DFT results

According to r2SCAN meta-GGA, In3VO7 (Cmcm) has a heat of formation of -2.02 eV atom⁻¹.
At the r²SCAN+U level, BiCo3O8 (P2_1) shows an electron mass in a direction 14° away from the perpendicular to the b–c plane of 13 m₀, an electron effective mass along [010] of 13 m₀ and an electron effective mass along a direction 14° from [001] of 29 m₀.
According to r²SCAN with HSE06 band edges, a Cl atom occupying an O lattice site (ClO) in AuOF (R-3) (remark: further charges may be stable) has an emission bandwidth at room temperature for hole capture by a center of charge 0 of 0.31 eV.
At the rVV10 level, a Ta atom occupying a Zr lattice site (TaZr) in ZrI2Cl (Ama2) (1 in 8) (remark: doubtful) shows a DOS near E_F (about ±0.4 eV) of 0.566 states/eV per atom.
At the r2SCAN meta-GGA level, Cu7Au3Ga4 (C2/m) shows a PDOS(E_F) of copper 3d orbitals per eV per atom of Cu of 0.10, a PDOS(E_F) of gold 5d orbitals per eV per atom of Au of 0.099, a PDOS(E_F) of gallium 4s orbitals per eV per atom of Ga of 0.088 and a PDOS(E_F) of gallium 4p orbitals per eV per atom of Ga of 0.40.
At the PET-OMAD-S (machine-learned potential) level, V2Al3 (C2/m) (+1% uniaxial strain along [001]) shows a lowest zone-center optical phonon frequency (negative if imaginary) of 197.8 cm⁻¹.
At the r2SCAN meta-GGA level, chiolite Na5Al3F14 shows a convex hull distance ΔE_hull of 0.0 meV/atom, a cohesive energy per atom of 4.81 eV atom⁻¹ and a density ρ of 3.06 g cm⁻³. In experiments on it, the density is 2.9 g/cm³ (chiolite).
According to r²SCAN+rVV10 with HSE06 band edges, the tetragonal Bi2O2Se (103)/foordite SnNb2O6 (11-1) interface has a valence-band offset (film minus the substrate) of -0.26 eV.
According to r2SCAN meta-GGA, Sr2IrAuC (P4/mmm) has a unit cell dimension a of 5.488 angstrom and a c of 3.835 angstrom.
At the r²SCAN+rVV10 level, TaNiSi (F-43m) (-2% biaxial strain in the (001) plane) shows an atomic volume of 14.5 A^3/atom.
At the HSE06 hybrid DFT level, lithium indium diphosphate (P2_1) shows a calculated VBM–CBM gap of 6.18 eV.
At the PET-OMat-S (machine-learned potential) level, Y3AgO (P4/mbm) shows a bulk modulus B_0 of 77 GPa.
According to r²SCAN+rVV10, W (100)/single-layer ZrS3 (remark: the sheet didn't stay whole) has an unrelaxed work of separation W_sep of 6.41 J/m², an interface distance d of 1.80 angstrom, a contact work function of 4.22 eV and a ΔE_vac on adding the sheet of 0.400 eV.
According to r²SCAN and r²SCAN+rVV10, WMoSe4 (Cmm2) (remark: signs depend on the cell's orientation) has an electronic contribution to the Pockels coefficient r23 of 0.26 pm/V, an electronic contribution to the Pockels coefficient r13 of -0.18 pm/V, an electronic contribution to the Pockels coefficient r51 of -0.19 pm/V, an electronic contribution to the Pockels coefficient r33 of 0.12 pm/V and an electronic contribution to the Pockels coefficient r42 of 0.11 pm/V.
According to SevenNet-l3i5 (machine-learned potential), rubidium uranate (Cmmm) has an atomic volume of 24.4 A^3/atom.
According to r2SCAN meta-GGA, MgSbAsO6 (P-31c) (at 300 K) has a cubic anharmonicity of the forces at classical thermal amplitudes as a percentage of the harmonic term of 11, a four-phonon percentage of the total scattering rate of heat-carrying phonons of 3 and a coherence contribution to lattice thermal conductivity in percent of 3.
According to r²SCAN+rVV10, HgCdAs2P2 (Pc) has a density ρ of 5.87 g cm⁻³, a formation energy with respect to competing phases of 49 meV/atom and a cohesive energy per atom of 2.59 eV atom⁻¹.
According to DFT (PBEsol), ScInGaN3 (P3m1) has an atomic volume of 11.0 A^3/atom.
According to DFT-LDA, Pb6SSe5 (C2/m) (remark: doubtful) has a CBM effective mass of 0.12 m₀.
At the r2SCAN meta-GGA level, Mg6PdAu5 (Immm) shows a mean atoms-in-molecules (AIM) charge on Mg of 1.61 e, a mean atoms-in-molecules (AIM) charge on Pd of -1.43 e and a mean atoms-in-molecules (AIM) charge on Au of -1.65 e.
According to r²SCAN+SOC, Li3SbSe4 (I-42m) has an electronic band gap at the r2SCAN+SOC level of 1.75 eV.
According to HSE06 hybrid DFT, LaIn3 (Pm-3m) has a Debye temperature of 223 K. In experiments on LaIn3 (Pm-3m), the Debye temperature is 170 K (AuCu3 type, calorimetric, specific heat).
At the r²SCAN+U level, YBiFe2O6 (R3) shows an abs(m_spin) on Fe (SOC) of 3.90 μB.
At the HSE06+SOC level, conduction electrons in Ag2AuPS4 (Fmm2) shows a highest power factor normalised by the relaxation time at room temperature of 11 ×10¹⁰ W/(m K² s), a highest power factor normalised by the relaxation time at 600 K of 29 ×10¹⁰ W/(m K² s) and a highest power factor normalised by the relaxation time at 900 K of 47 ×10¹⁰ W/(m K² s).
According to r²SCAN with HSE06 band edges, a Cu vacancy (Vac_{Cu}) in RbCu2VS4 (Ama2) (site 4a at 0 0 0.26) has a (0/−1) thermodynamic transition level above the valence band edge of 0.12 eV and a (0/−1) thermodynamic transition level below the conduction band edge of 2.03 eV.
According to r2SCAN meta-GGA, the (101) surface plane of AgPd(SO4)2 (C2/m) (terminated by 4 O over S, from the bulk band edges) has a surface ionisation energy of 7.40 eV.
According to r2SCAN meta-GGA, Na3Os5Pb2 (P2/m) has a calculated VBM–CBM gap of 0.00 eV.
According to r2SCAN meta-GGA, Ca5La (Amm2) has an atomic volume of 42.3 A^3/atom.
According to HSE06 hybrid DFT, SbPoCl (P3m1) has a calculated VBM–CBM gap of 0.90 eV.
According to r2SCAN meta-GGA, TiNiZn2 (I4/mmm) has a real part of the dielectric function at 633 nm of 2.2 and an ε_2 at 633 nm of 20.
According to r2SCAN meta-GGA, MgZn2-type UNi2 has a NN Ni–Ni separation of 2.42 angstrom and a first-neighbor distance r(U–Ni) of 2.87 angstrom.
According to DFT (PBEsol), the (101) surface plane of BaScSi (P4/nmm) (8.0 Å film) has a calculated VBM–CBM gap of 0.00 eV.